Within HSE06, the (010) surface of In3NP2 [Imm2] (11.9 Å film) is found to have an E<sub>vac</sub> − E<sub>CBM</sub> of 4.92 eV.
A two-dimensional crystal of SnVS<sub>4</sub> [No. 13] (1 layer) was studied in rVV10, where its E<sub>vac</sub> − E<sub>CBM</sub> equals 6.02 eV.
The (0001) facet of BaCo<sub>2</sub>P<sub>2</sub>O<sub>8</sub> [No. 148] (terminated by Co over 3 O, from the bulk band edges) was studied in HSE06, where its E<sub>vac</sub> − E<sub>CBM</sub> equals 3.08 eV.
Within r2SCAN+rVV10, the (0001) facet of HgK<sub>4</sub>As<sub>2</sub> [No. 166] (terminated by K over As, from the bulk band edges) is found to have an E<sub>vac</sub> − E<sub>CBM</sub> of 1.47 eV.